Simulation summary

Lu5YO9 [#156] by DFT-PBEsol -> unit cell volume (Z = 1) 189.4 Å³, volume per atom 12.62 Å³
KBaBiUO7 [Imma] by DFT-HSE06 -> unit cell volume 727.3 Å³, number of atoms in the cell 44, volume per atom 16.53 Å³
HfIr2NiGe2 [#115] by MACE-MPA-0 (machine-learned potential) -> unit cell volume (Z = 1) 95.62 Å³
ordered ZnSnAs1.5P0.5 [#5] by DFT-r2SCAN -> unit cell volume 393.1 Å³, number of atoms in the cell 16
LiNiRhF6 [P42nm] by PBE+U -> unit cell volume (18 atoms) 205.7 Å³
LiTa3C4 [#221] by DFT-r2SCAN -> unit cell volume 86.16 Å³, number of formula units Z 1
TaNbN2 [Cm] by PET-OMAD-S (machine-learned potential) -> unit cell volume (16 atoms) 170.7 Å³, volume per atom 10.67 Å³
Ca2AuN [#63] by DFT-r2SCAN -> unit cell volume 314.6 Å³, number of atoms in the cell 16
CaAl2P2 [#166] by DFT-r2SCAN -> unit cell volume (hexagonal axes, 15 atoms) 320.4 Å³, volume per atom 21.36 Å³
Ga2BiAs [#115] by rMS-RPBEl -> unit cell volume 111.4 Å³, number of formula units Z 1
Sr2MnPtO6 [#225] by r²SCAN+U -> unit cell volume (40 atoms) 476.0 Å³, volume per atom 11.90 Å³
Mn2Cd2SSe3 [#160] by DFT-r2SCAN (remark: not the ground state) -> unit cell volume (hexagonal axes) 502.9 Å³, number of formula units Z 3